formula	symmetry	method	result
hafnium niobium nitride (Hf$_2$Nb$_2$N$_3$)	#44	DFT (PBEsol)	unit cell volume 172.8 Å³; number of atoms in the cell 14
tin sulfide (SnS)	#129	r²SCAN+rVV10	volume of the conventional unit cell (4 atoms) 101.3 Å³; volume per atom 25.32 Å³
Ag-Rh-Co-Al compound AgRhCo$_4$Al$_6$	#139	r²SCAN+rVV10	unit cell volume 294.5 Å³; number of formula units Z 2
SrPb3YbSnTe6	P3m1	r²SCAN+rVV10	unit cell volume (12 atoms) 406.8 Å³